Simulation summary

When ordered Sr0.5Ca0.5O in P-3m1, trigonal is calculated with rigid-ion Morse (force field) (remark: without LO-TO splitting), the highest-frequency Γ mode without LO–TO splitting is 595 cm-1. We ran r2SCAN+rVV10 on Bi3Se4 in R-3m (remark: without LO-TO splitting) and found that its highest-frequency Γ mode without LO–TO splitting is 159 cm-1. When cubic CsMnCl3 is calculated with r2SCAN+U+rVV10 (remark: without LO-TO splitting), the highest-frequency Γ mode without LO–TO splitting is 228 cm-1. When Hf3NbN4 in Pmm2, orthorhombic is calculated with PBEsol (remark: without LO-TO splitting), the highest-frequency Γ mode without LO–TO splitting is 583 cm-1. When Ti3Ag3Pd2 in R-3m, rhombohedral is calculated with SevenNet-l3i5 (machine-learned potential) (remark: without LO-TO splitting), the highest-frequency Γ mode without LO–TO splitting is 211 cm-1. When C23H11F5O2S2 in P-1 (at 2 GPa) is calculated with rVV10 (remark: without LO-TO splitting), the highest-frequency Γ mode without LO–TO splitting is 3205 cm-1. When HfAu4 in I4/m, tetragonal is calculated with PBEsol (remark: without LO-TO splitting), the highest-frequency Γ mode without LO–TO splitting is 142 cm-1. We ran r²SCAN on InScO3 in R32, rhombohedral (remark: without LO-TO splitting) and found that its highest-frequency Γ mode without LO–TO splitting is 627 cm-1. When ScPt2Si2 in I4/mmm, tetragonal (lattice fixed to that of ScNi2Si2) is calculated with HSE06 (remark: without LO-TO splitting), the highest-frequency Γ mode without LO–TO splitting is 756 cm-1. We ran r2SCAN+rVV10 on ordered PtSe0.5S1.5 in C2/m, monoclinic (remark: without LO-TO splitting) and found that its highest-frequency Γ mode without LO–TO splitting is 348 cm-1. We ran SevenNet-0 (machine-learned potential) on Ta4FeCo in I422, tetragonal ([110]–[001] shear strain: +4.5%) (remark: without LO-TO splitting) and found that its highest-frequency Γ mode without LO–TO splitting is 238 cm-1. We ran r²SCAN on Ca3GeO in Pnma, orthorhombic (remark: without LO-TO splitting) and found that its highest-frequency Γ mode without LO–TO splitting is 429 cm-1. When BaCu2O4 in I41/a, tetragonal is calculated with PBEsol (remark: without LO-TO splitting), the highest-frequency Γ mode without LO–TO splitting is 671 cm-1. We ran r²SCAN on Ta4Ni2C in Fd-3m, cubic (remark: without LO-TO splitting) and found that its highest-frequency Γ mode without LO–TO splitting is 704 cm-1. When Ba2Bi2O5 in P21/c, monoclinic is calculated with r²SCAN (remark: without LO-TO splitting), the highest-frequency Γ mode without LO–TO splitting is 596 cm-1. When L12 Ni3Ge in Pm-3m is calculated with HSE06 (remark: without LO-TO splitting), the highest-frequency Γ mode without LO–TO splitting is 298 cm-1. We ran PET-OMat-S (machine-learned potential) on Sr4SbPBr2 in P21/m, monoclinic (remark: without LO-TO splitting) and found that its highest-frequency Γ mode without LO–TO splitting is 253 cm-1. We ran r2SCAN+rVV10 on MgCd3Se4 in P-43m (remark: without LO-TO splitting) and found that its highest-frequency Γ mode without LO–TO splitting is 282 cm-1. We ran r²SCAN on Mg2MoO4(SeO3) in P21 (remark: without LO-TO splitting) and found that its highest-frequency Γ mode without LO–TO splitting is 963 cm-1. We ran r²SCAN on Rb2TiTeO6 in R3, rhombohedral (remark: without LO-TO splitting) and found that its highest-frequency Γ mode without LO–TO splitting is 681 cm-1. We ran PBEsol on Sr2BeAs2 in Cmc21, orthorhombic (remark: without LO-TO splitting) and found that its highest-frequency Γ mode without LO–TO splitting is 520 cm-1. When HgPb2Cl4 in C2/m, monoclinic (lattice fixed to that of HgPb2Br4) is calculated with r²SCAN (remark: without LO-TO splitting), the highest-frequency Γ mode without LO–TO splitting is 192 cm-1. When CuHg2BS4 in I-4, tetragonal (uniaxially strained by +0.75% along [100]) is calculated with PBEsol (remark: without LO-TO splitting), the highest-frequency Γ mode without LO–TO splitting is 613 cm-1. We ran PBEsol on Ba2Sc2O5 in P4/mmm, tetragonal (under an applied pressure of 3 GPa) (remark: without LO-TO splitting) and found that its highest-frequency Γ mode without LO–TO splitting is 760 cm-1.